First-principles data

intermetallic TiTa2W5 in I4/mmm; r²SCAN; total DOS at the Fermi energy calculated with SOC 0.85 per eV per atom; cohesion energy calculated with SO coupling 7.26 eV atom⁻¹
intermetallic Hf2Pd3Cu in P4mm; r²SCAN; total DOS at the Fermi energy calculated with SOC 0.30 per eV per atom
intermetallic BaCaPt2Zn2 in P-3m1; r²SCAN; total DOS at the Fermi energy calculated with SOC 0.35 per eV per atom
Mg4HfAu5 in P4/mmm; r²SCAN; total DOS at the Fermi energy calculated with SOC 0.35 per eV per atom
magnesium molybdenum iridium boride Mg2MoIr5B2 in P4/mbm; r²SCAN; total DOS at the Fermi energy calculated with SOC 0.23 per eV per atom